DD-RSH-CAM run on Rb2Pt3S4 (Fmmm), P on S's site finished: E(+/0) - E_VBM = 0.40 eV, E_CBM - E(+/0) = 2.63 eV, E(0/−) - E_VBM = 1.07 eV, E_CBM - E(0/−) = 1.97 eV
r2SCAN+U run on GaMnSr2O5 (Ima2, No. 46) finished: elastic stiffness C11 = 183 GPa, elastic stiffness C12 = 106 GPa, elastic stiffness C13 = 92.1 GPa, elastic stiffness C22 = 195 GPa, elastic stiffness C23 = 67.4 GPa, elastic stiffness C33 = 226 GPa
vdW-DF-cx run on α-WB (I41/amd) finished: E_form = -0.40 eV per atom [experiment: formation enthalpy -17 kcal/mol (298 K)]
HSE06 run on MgTl2F4 (I4/mmm, No. 139) finished: computed minimum vertical gap between the valence and conduction bands = 4.70 eV, computed electronic band gap Eg with SOC included = 4.49 eV, computed minimum direct band gap with spin-orbit coupling = 4.49 eV
r2SCAN+rVV10 run on Fd-3m ZnAl2S4(100) on Cmcm CsCuO(100) finished: shortest interfacial contact distance = 1.75 angstrom
OFR2 run on Pb2GeTeSe2 (C2/m) finished: atomic volume = 27.6 A^3/atom
r2SCAN+D4 run on Zn2Hg2CdSe5 (I-4m2, No. 119) finished: conduction-band effective mass = 0.05 m_0
HSE06 + SOC run on CaPdTeO6 (P-31c), holes (remark: The holes are so heavy that they may hop rather than move in bands, which the calculation assumes) finished: thermopower at 600 K for a doping level of 1e+18 cm⁻³ = 825 μV/K, thermopower at 600 K for a doping level of 1e+19 cm⁻³ = 626 μV/K, thermopower at 600 K for a doping level of 1e+20 cm⁻³ = 428 μV/K, thermopower at 600 K for a doping level of 1e+21 cm⁻³ = 232 μV/K
r²SCAN run on KNa2P3O9 (P-1) finished: εs = 6.0
SevenNet-l3i5 (machine-learned potential) run on TaV5W6 (Immm), (001) surface, 19.6 Å film finished: surface energy σ = 3.36 J/m^2
MEAM (force field) run on Co5Mn (P4/mmm, No. 123) finished: K0 = 188 GPa
r2SCAN+rVV10 run on elemental bismuth (Pmmn, No. 59) finished: absorption cross section per unit volume of a small sphere in water from 400 to 700 nm = 5.8 μm²/μm³, absorption cross section per unit volume of a small sphere in water from 700 to 1350 nm = 1.3 μm²/μm³
r2SCAN+U run on Ac3Ni2MnO9 (P-3m1) finished: magnetic moment per atom = 0.40 μ_B/atom
r2SCAN+rVV10 run on AgLiAt2 (P3m1, No. 156) finished: E_form = -0.61 eV per atom
HSE06 run on Sn2Cd2As3P (C2, No. 5) finished: computed minimum vertical gap between the valence and conduction bands = 0.51 eV
PET-MAD-S 1.6 (machine-learned potential) run on SnPb5S6 (P2/m, No. 10), at 3 GPa finished: atomic volume = 25.2 A^3/atom